| formula | symmetry | theory | result |
|---|---|---|---|
| HgCdGeSiP₄ | I4̄, tetragonal | MACE-MPA-0+D3(BJ) (machine-learned potential) | volume of the conventional unit cell (16 atoms) 347.1 Å³ |
| Mn2SbBr | R-3m | r2SCAN+rVV10 | volume of the conventional unit cell (hexagonal axes) 288.0 Å³; number of formula units Z 3 |
| magnesium tin nitride (MgSnN₂) | P3m1, trigonal | DFT (r2SCAN) | volume of the conventional unit cell (4 atoms) 56.13 Å³ |
| intermetallic Ti₆MnFe₅ | Cmmm, orthorhombic | DFT (r2SCAN) | volume of the conventional unit cell 305.0 Å³; number of formula units Z 2; volume per atom 12.71 Å³ |
| Ta₅MoC₆ (tantalum molybdenum carbide) | C2/m, monoclinic | DFT (LDA) | volume of the conventional unit cell 256.1 Å³; number of atoms in the cell 24 |
| CuAgAl₂Te₄ (copper silver aluminum telluride) | C2, monoclinic | DFT (LDA) | volume of the conventional unit cell 448.6 Å³; number of atoms in the cell 16 |
| H4FeO2Br2 | C2/m | DFT (r2SCAN) | volume of the conventional unit cell 256.4 Å³; number of atoms in the cell 18 |
| intermetallic NbPt₃ | P4/mmm, tetragonal | DFT (r2SCAN) | volume of the conventional unit cell (Z = 1) 63.03 Å³ |